We ran PET-MAD, by thermodynamic integration on ZnZr [No. 221] and found that its melting temperature from a universal interatomic potential is 1524 K, its uMLIP-predicted latent heat of melting is 42.8 kJ/mol and its relative volume change upon melting from a universal machine-learning interatomic potential is 4.3 %. When ZnZr (Pm-3m) is measured, the melting point is 1050 °C, or 1323 K (incongruent). We ran PET-MAD, by thermodynamic integration on ScPt2Al4 [R-3m] and found that its melting temperature from a universal interatomic potential is 1507 K, its uMLIP-predicted latent heat of melting is 156.8 kJ/mol and its relative volume change upon melting from a universal machine-learning interatomic potential is 5.3 %.